Ca2AuGa7 (P-4m2) by DFT (r2SCAN) -> energy above the convex hull 24 meV/atom, cohesive energy Ec 3.22 eV atom⁻¹, DOS at the Fermi level 0.21 per eV per atom, γ_band 4.9 mJ/(mol K²), density 6.44 g/cm^3, DFT+SOC formation energy -0.479 eV atom⁻¹
Ti2WZn (Fm-3m) by DFT (r2SCAN) -> energy above the convex hull 78 meV/atom, cohesive energy Ec 4.79 eV atom⁻¹, DOS at the Fermi level 0.94 per eV per atom, γ_band 8.84 mJ/(mol K²), density 9.21 g/cm^3, DFT+SOC formation energy -0.070 eV atom⁻¹
Sb8Se3 (R-3m) by r2SCAN+rVV10 -> energy above the convex hull 19 meV/atom, cohesive energy Ec 2.88 eV atom⁻¹, DOS at the Fermi level 0.06 per eV per atom, γ_band 1.5 mJ/(mol K²), density 6.25 g/cm^3, DFT+SOC formation energy -0.109 eV atom⁻¹
BaCa2Zn2Ga2 (R-3m) by DFT (r2SCAN) -> energy above the convex hull 21 meV/atom, cohesive energy Ec 2.53 eV atom⁻¹, DOS at the Fermi level 0.43 per eV per atom, γ_band 7.07 mJ/(mol K²), density 4.31 g/cm^3
La2RhZn3 (Pmm2) by DFT (r2SCAN) -> energy above the convex hull 40 meV/atom, cohesive energy Ec 3.46 eV atom⁻¹, DOS at the Fermi level 0.73 per eV per atom, γ_band 10.26 mJ/(mol K²), density 7.09 g/cm^3
V2Mn3Ru3 (R3m) by DFT (r2SCAN) -> energy above the convex hull 39 meV/atom, cohesive energy Ec 4.97 eV atom⁻¹, DOS at the Fermi level 0.57 per eV per atom, γ_band 10.80 mJ/(mol K²), density 8.78 g/cm^3
Sc6Se5S (C2/m) by DFT (r2SCAN) -> energy above the convex hull 14 meV/atom, cohesive energy Ec 5.20 eV atom⁻¹, DOS at the Fermi level 0.12 per eV per atom, γ_band 3.5 mJ/(mol K²), density 4.80 g/cm^3
Ta6NiGa2 (P-62m) by DFT (r2SCAN) -> energy above the convex hull 34 meV/atom, cohesive energy Ec 6.71 eV atom⁻¹, DOS at the Fermi level 0.50 per eV per atom, γ_band 10.62 mJ/(mol K²), density 14.35 g/cm^3, DFT+SOC formation energy -0.267 eV atom⁻¹
V4Mo2C3As3 (C2/c) by DFT (r2SCAN) -> energy above the convex hull 73 meV/atom, cohesive energy Ec 5.57 eV atom⁻¹, DOS at the Fermi level 0.54 per eV per atom, γ_band 15.2 mJ/(mol K²), density 7.38 g/cm^3
Ca4ZrPd5 (P4/mmm) by DFT (r2SCAN) -> energy above the convex hull 16 meV/atom, cohesive energy Ec 4.12 eV atom⁻¹, DOS at the Fermi level 0.41 per eV per atom, γ_band 9.7 mJ/(mol K²), density 6.18 g/cm^3
Mg4Ga3 (P-3) by DFT (r2SCAN) -> energy above the convex hull 39 meV/atom, cohesive energy Ec 2.32 eV atom⁻¹, DOS at the Fermi level 0.28 per eV per atom, γ_band 4.62 mJ/(mol K²), density 3.73 g/cm^3
Ni5Cu (Amm2) by DFT (r2SCAN) -> energy above the convex hull 62 meV/atom, cohesive energy Ec 4.46 eV atom⁻¹, DOS at the Fermi level 1.26 per eV per atom, γ_band 17.76 mJ/(mol K²), density 9.25 g/cm^3
Y4Ru2Cu (R-3m) by DFT (r2SCAN) -> energy above the convex hull 38 meV/atom, cohesive energy Ec 4.99 eV atom⁻¹, DOS at the Fermi level 0.47 per eV per atom, γ_band 7.77 mJ/(mol K²), density 6.59 g/cm^3
Fe2Pd6B (Fm-3m) by DFT (r2SCAN) -> energy above the convex hull 33 meV/atom, cohesive energy Ec 4.63 eV atom⁻¹, DOS at the Fermi level 0.29 per eV per atom, γ_band 6.21 mJ/(mol K²), density 10.06 g/cm^3
Rb4AmO4 (C2/m) by r2SCAN+rVV10 -> energy above the convex hull 17 meV/atom, cohesive energy Ec 3.82 eV atom⁻¹, DOS at the Fermi level 0.33 per eV per atom, γ_band 7.11 mJ/(mol K²), density 4.28 g/cm^3, DFT+SOC formation energy -1.947 eV atom⁻¹
PdCuAu14 (P4/mmm) by DFT (r2SCAN) -> energy above the convex hull 6 meV/atom, cohesive energy Ec 3.52 eV atom⁻¹, DOS at the Fermi level 0.28 per eV per atom, γ_band 10.4 mJ/(mol K²), density 17.83 g/cm^3, DFT+SOC formation energy -0.030 eV atom⁻¹
Ba6RhPdAu (P-31c) by DFT (r2SCAN) -> energy above the convex hull 10 meV/atom, cohesive energy Ec 3.22 eV atom⁻¹, DOS at the Fermi level 0.60 per eV per atom, γ_band 12.69 mJ/(mol K²), density 5.07 g/cm^3, DFT+SOC formation energy -0.411 eV atom⁻¹
Sc6Rh2Ga (Immm) by DFT (r2SCAN) -> energy above the convex hull 36 meV/atom, cohesive energy Ec 4.86 eV atom⁻¹, DOS at the Fermi level 0.93 per eV per atom, γ_band 19.71 mJ/(mol K²), density 4.92 g/cm^3
Pd5Bi2 (Cccm) by DFT (r2SCAN) -> energy above the convex hull 27 meV/atom, cohesive energy Ec 3.81 eV atom⁻¹, DOS at the Fermi level 0.49 per eV per atom, γ_band 8.12 mJ/(mol K²), density 12.43 g/cm^3, DFT+SOC formation energy -0.173 eV atom⁻¹
Ba3Hg2P4 (C2/m) by r2SCAN+rVV10 -> energy above the convex hull 28 meV/atom, cohesive energy Ec 3.39 eV atom⁻¹, DOS at the Fermi level 0.08 per eV per atom, γ_band 1.71 mJ/(mol K²), density 6.32 g/cm^3, DFT+SOC formation energy -0.918 eV atom⁻¹
K3InCr2Cl9 (P-3m1) by r2SCAN+U+rVV10 -> energy above the convex hull 75 meV/atom, DOS at the Fermi level 0.08 per eV per atom, γ_band 2.9 mJ/(mol K²), density 2.83 g/cm^3
Ag3In (P63/mmc) by DFT (r2SCAN) -> energy above the convex hull 0.0 meV/atom, cohesive energy Ec 2.81 eV atom⁻¹, DOS at the Fermi level 0.31 per eV per atom, γ_band 2.92 mJ/(mol K²), density 9.92 g/cm^3
Sc6Pd5 (Cmmm) by DFT (r2SCAN) -> energy above the convex hull 46 meV/atom, cohesive energy Ec 4.86 eV atom⁻¹, DOS at the Fermi level 0.57 per eV per atom, γ_band 14.7 mJ/(mol K²), density 6.35 g/cm^3
Rb2InVBr6 (I4/m) by r2SCAN+U+rVV10 -> energy above the convex hull 97 meV/atom, DOS at the Fermi level 0.07 per eV per atom, γ_band 1.6 mJ/(mol K²), density 4.28 g/cm^3